Calculations on ClScTe (space group Cccm) with r2SCAN+rVV10 yield an energy of formation of -1.9 eV/atom. With DFT-r2SCAN, we obtain for BeCuInS3 (space group Cc) an energy of formation of -0.8 eV/atom. Calculations on InRhY2 (space group Fm-3m) with DFT-r2SCAN yield an energy of formation of -0.6 eV/atom. Experiment gives CuI (F-43m) a formation enthalpy of -16.4 kcal/mol, or -0.356 eV/atom (298 K). Calculations on CuI (copper monoiodide) (space group R3m) with DFT-r2SCAN yield an energy of formation of -0.2 eV/atom. With optB86b-vdW, we obtain for Al3Ga2Ge3Te4 (space group Pmn2_1) an energy of formation of -0.2 eV/atom. With DFT-r2SCAN, we obtain for AsTe2Zr2 (space group R-3m) an energy of formation of -1.2 eV/atom. With MACE-MPA-0 (machine-learned potential), we obtain for Pt7NiGe3Si5 (space group Pm) an energy of formation of -0.6 eV/atom. Measurements on KAlO2 (Pbca) find a formation enthalpy of -1141 kJ/mol (298 K). With DFT-PBE, we obtain for KAlO2 (potassium metaaluminate) (space group Pna2_1) an energy of formation of -2.5 eV/atom. Calculations on Hg2MgNa (space group Fm-3m) with DFT-r2SCAN yield an energy of formation of -0.2 eV/atom. With r2SCAN+U, we obtain for Mn2MoO6V (space group P1) an energy of formation of -2.1 eV/atom. With DFT-r2SCAN, we obtain for B2Co3U (space group P6/mmm) an energy of formation of -0.4 eV/atom. Calculations on Nb3Ge2 (space group P4/mbm) with DFT-r2SCAN yield an energy of formation of -0.5 eV/atom.